ZnSiAsP (I212121, No. 24) by r2SCAN+SOC => intrinsic σ/τ along the a axis at 900 K 0.0013 ×10¹⁸ per Ω m s, intrinsic σ/τ along b at 900 K 0.0016 ×10¹⁸ per Ω m s, intrinsic c-axis conductivity per unit relaxation time (σc/τ) at T = 900 K 0.0019 ×10¹⁸ per Ω m s
CuAg2SbS4 (I-42m, No. 121) by r2SCAN+SOC (remark: The undoped crystal's own electrons and holes change the coefficient by 10 μV/K or more up to 10¹⁹ per cm³ at 300 K, up to 10²⁰ at 600 K and up to 10²⁰ at 900 K, and the second set's often at heavier doping and lower temperature too. Those values, of which some even have their sign reversed, hang on the gap, and on giving electrons and holes the same relaxation time. r2SCAN usually makes a gap too narrow. HSE06 gives these bands a gap of 0.68 eV) => intrinsic σ/τ along the a axis at 300 K 0.59 ×10¹⁸ per Ω m s, intrinsic σ/τ along the a axis at 600 K 1.9 ×10¹⁸ per Ω m s, intrinsic σ/τ along the a axis at 900 K 4.5 ×10¹⁸ per Ω m s, intrinsic c-axis conductivity per unit relaxation time (σc/τ) at T = 300 K 0.23 ×10¹⁸ per Ω m s, intrinsic c-axis conductivity per unit relaxation time (σc/τ) at T = 600 K 1.1 ×10¹⁸ per Ω m s, intrinsic c-axis conductivity per unit relaxation time (σc/τ) at T = 900 K 2.8 ×10¹⁸ per Ω m s
Ir2CaP2 (P3221, No. 154) by r2SCAN+SOC (remark: The undoped crystal's own electrons and holes change the coefficient by 10 μV/K or more up to 10¹⁸ per cm³ at 300 K, up to 10²⁰ at 600 K and up to 10²⁰ at 900 K, and the second set's often at heavier doping and lower temperature too. Those values, of which some even have their sign reversed, hang on the gap, and on giving electrons and holes the same relaxation time. r2SCAN usually makes a gap too narrow. HSE06 gives these bands a gap of 0.57 eV) => intrinsic conductivity normalised by the relaxation time τ at 300 K 0.0064 ×10¹⁸ per Ω m s, intrinsic conductivity normalised by the relaxation time τ at 600 K 0.48 ×10¹⁸ per Ω m s, intrinsic conductivity normalised by the relaxation time τ at 900 K 2.5 ×10¹⁸ per Ω m s
Ag2Sc2TiS6 (P-31m) by r2SCAN+SOC (remark: The undoped crystal's own electrons and holes change the coefficient by 10 μV/K or more up to 10¹⁸ per cm³ at 600 K and up to 10¹⁹ at 900 K, and the second set's often at heavier doping and lower temperature too. Those values hang on the gap, and on giving electrons and holes the same relaxation time. r2SCAN usually makes a gap too narrow. HSE06 gives these bands a gap of 1.23 eV) => intrinsic σ/τ along the a axis at 600 K 0.017 ×10¹⁸ per Ω m s, intrinsic σ/τ along the a axis at 900 K 0.29 ×10¹⁸ per Ω m s, intrinsic c-axis conductivity per unit relaxation time (σc/τ) at T = 600 K 0.016 ×10¹⁸ per Ω m s, intrinsic c-axis conductivity per unit relaxation time (σc/τ) at T = 900 K 0.32 ×10¹⁸ per Ω m s